Simulation summary

LaNi4Au [P-6m2], V_La×, 36-atom supercell, referenced to the pure elements by PET-OMat-S (machine-learned potential) → ΔEf 4.09 eV
GaTaO4 [I41md], V_O× (next to 2 Ga and 1 Ta), 48-atom supercell, referenced to the pure elements by PBEsol → ΔEf 4.99 eV
Ca4AuGa3 [Pmm2], Au_Ga× (site 2 of 3), 32-atom supercell, referenced to the pure elements by GAM (remark: doubtful: it includes the strain energy of another functional's geometry) → ΔEf -0.37 eV
Bi2S3 [P-1], V_S× (6-fold site), 30-atom supercell, Bi-rich conditions by optB88-vdW (remark: doubtful: it includes the strain energy of another functional's geometry) → ΔEf 1.41 eV
TaSn2S2Se4 [P3m1], V_Se× (site 3 of 4), 36-atom supercell, referenced to the pure elements by HSE06+D3(BJ) (remark: doubtful: it includes the strain energy of another functional's geometry) → ΔEf 1.83 eV
La2WO6 [P21/c], neutral H interstitial, 36-atom cell, from the pure elements by r2SCAN → ΔEf 0.57 eV
Ni9Zn2Sb [P4/mmm], V_Zn×, 48-atom supercell, referenced to the pure elements by r2SCAN → ΔEf 2.44 eV
Sc3Au2CuZn3 [P31m], H_i×, 27-atom supercell, referenced to the pure elements by BEEF-vdW (remark: doubtful: it includes the strain energy of another functional's geometry) → ΔEf 0.23 eV